Computed values

r2SCAN+rVV10 gives Rb₂OsI₂Br₄ [Fmmm, orthorhombic] an energy above the ground-state hull of 30 meV atom⁻¹, a cohesive energy Ec of 3.08 eV per atom, a density of 5.10 g cm⁻³ and a spin-orbit-corrected formation energy per atom of -0.966 eV per atom.
DFT-HSE06 predicts that S interstitial migration in θ-aluminium oxide (2- charge state) has a migration barrier along [0 1 0] of 1.79 eV.